Computed values

With r2SCAN meta-GGA, we obtain for MgCo (Fd-3m) a net magnetic moment of 0.8 μB per atom.
With r²SCAN+rVV10, we obtain for NaMo₃Te₃ (P6₃/m) a net magnetic moment of 0.0 μB per atom.
Calculations on ZnCoO₃ (C2/c) with r²SCAN+U yield a net magnetic moment of 0.0 μB per atom.
Calculations on Cu₂PO₄ (P-1) with r2SCAN meta-GGA yield a net magnetic moment of 0.0 μB per atom.
With HSE12s, we obtain for Na₂OsCl₆ (R-3) ((0001)-plane biaxial strain: -1.5%) a net magnetic moment of 0.2 μB per atom.
Calculations on Cr₂AsPS₈ (Cm) with SCAN+rVV10 yield a net magnetic moment of 0.5 μB per atom.
Calculations on Sc5SbSe4 (Immm) with r2SCAN meta-GGA yield a net magnetic moment of 0.0 μB per atom.
Calculations on Ag₃MgF₇ (C2/m) with r2SCAN meta-GGA yield a net magnetic moment of 0.0 μB per atom.